Computed values

tetragonal Au4 Sn4 Ti3 (I-42m, no. 121) by r2SCAN → volumetric mass density 9.42 g cm⁻³, decomposition energy ΔE_d (compound minus competing phases) -12 meV/atom, cohesive energy E_c 4.02 eV per atom
melt-quenched amorphous Zr–Bi–O (21.4 at.% Zr, 14.3 at.% Bi and 64.3 at.% O) by r2SCAN+rVV10 (remark: a learned potential made the glass) → specific mass 6.85 g cm⁻³
Sc2Ti2O7 (Fd-3m) by r2SCAN → volumetric mass density 4.20 g cm⁻³, cohesive energy E_c 6.88 eV per atom
hexagonal Ac1 Ga3 Zr5 (P6/mmm, no. 191) by r2SCAN → volumetric mass density 7.39 g cm⁻³, decomposition energy ΔE_d (compound minus competing phases) 337 meV/atom, cohesive energy E_c 4.69 eV per atom, Fermi-level density of states 0.64 per eV per atom
orthorhombic Ag1 K1 S1 (Cmcm, no. 63) by r2SCAN+rVV10 → volumetric mass density 3.85 g cm⁻³, decomposition energy ΔE_d (compound minus competing phases) 7 meV/atom, cohesive energy E_c 3.17 eV per atom
monoclinic Gd2 Os1 (P21/m, no. 11) by r2SCAN+rVV10 → volumetric mass density 11.67 g cm⁻³, decomposition energy ΔE_d (compound minus competing phases) 58 meV/atom, cohesive energy E_c 5.84 eV per atom, Fermi-level density of states 0.62 per eV per atom
amorphous Si oxynitride with 52% N by r2SCAN+rVV10 (remark: a learned potential made the glass) → specific mass 2.75 g cm⁻³
Ba2TiPdO6 (Fm-3m) by r2SCAN → volumetric mass density 6.782 g cm⁻³, average nearest-neighbor distance 2.153 Å, lattice parameter a 8.011 Å, average distance from the Ti site to its 6 nearest neighbors 1.976 Å
orthorhombic N8 Si6 Sr1 (Imm2, no. 44) by r2SCAN → volumetric mass density 3.47 g cm⁻³, decomposition energy ΔE_d (compound minus competing phases) -4 meV/atom, cohesive energy E_c 5.84 eV per atom
MnP-type RhGe by r2SCAN → volumetric mass density 9.65 g cm⁻³, decomposition energy ΔE_d (compound minus competing phases) -58 meV/atom, cohesive energy E_c 5.22 eV per atom, Fermi-level density of states 0.46 per eV per atom; vs experiment: density = 9.7 g/cm³ (calculated from X-ray cell)
NbCrC2 (R-3m) by PBEsol → volumetric mass density 7.22 g cm⁻³, decomposition energy ΔE_d (compound minus competing phases) 193 meV/atom, Fermi-level density of states 0.23 per eV per atom
monoclinic Ac1 In1 S2 (P21/m, no. 11) by r2SCAN → volumetric mass density 6.418 g cm⁻³, average nearest-neighbor distance 2.786 Å, lattice parameter a 6.065 Å, b 4.494 Å, lattice parameter c 8.211 Å, lattice angle β of the conventional cell 110.2 deg
Zr5C2Te3 (P-6m2), no spin by r2SCAN → volumetric mass density 7.41 g cm⁻³, cohesive energy E_c 6.08 eV per atom, Fermi-level density of states 0.201 per eV per atom
orthorhombic Co2 Ni1 Pt1 (Cmcm, no. 63) by r2SCAN → volumetric mass density 12.83 g cm⁻³, decomposition energy ΔE_d (compound minus competing phases) 13 meV/atom, cohesive energy E_c 5.05 eV per atom, Fermi-level density of states 0.59 per eV per atom
Sc2Fe12P7 (Pm) by r2SCAN → volumetric mass density 6.31 g cm⁻³
melt-quenched amorphous Sr–Zr–O (20 at.% Sr, 20 at.% Zr and 60 at.% O) by r2SCAN+rVV10 (remark: a learned potential made the glass) → specific mass 4.85 g cm⁻³
a-CoFeP (atomic ratio Co:Fe:P = 60:29:11) by r2SCAN (remark: a learned potential made the glass) → specific mass 8.06 g cm⁻³
trigonal N13 Nb2 Si4 Ti2 W3 (P3m1, no. 156) by r2SCAN → volumetric mass density 7.46 g cm⁻³, cohesive energy E_c 6.48 eV per atom, Fermi-level density of states 0.17 per eV per atom
rhombohedral La1 P2 Sc1 (R-3m, no. 166) by r2SCAN → volumetric mass density 4.410 g cm⁻³, average nearest-neighbor distance 2.800 Å, lattice parameter a 4.038 Å, lattice parameter c 19.67 Å, average distance from the Sc site to its 6 nearest neighbors 2.745 Å
Sc3MnC4 (Immm) by r2SCAN → volumetric mass density 4.33 g cm⁻³, cohesive energy E_c 6.28 eV per atom, Fermi-level density of states 0.245 per eV per atom
tetragonal Cu5 La4 Sb8 (P4mm, no. 99) by r2SCAN+rVV10 → volumetric mass density 7.57 g cm⁻³, decomposition energy ΔE_d (compound minus competing phases) 25 meV/atom, cohesive energy E_c 4.30 eV per atom, Fermi-level density of states 0.19 per eV per atom
trigonal B1 Ni1 Te3 (P-3, no. 147), no spin by r2SCAN+rVV10 → volumetric mass density 6.72 g cm⁻³, cohesive energy E_c 3.84 eV per atom, Fermi-level density of states 0.278 per eV per atom
melt-quenched amorphous Si–La–Zr–O (13.7 at.% Si, 10.9 at.% La, 10.5 at.% Zr and 64.9 at.% O) by r2SCAN+rVV10 (remark: a learned potential made the glass) → specific mass 4.63 g cm⁻³
tetragonal Hf2 Mo2 N1 (P4/mmm, no. 123) by r2SCAN → volumetric mass density 12.39 g cm⁻³, cohesive energy E_c 6.53 eV per atom, Fermi-level density of states 0.687 per eV per atom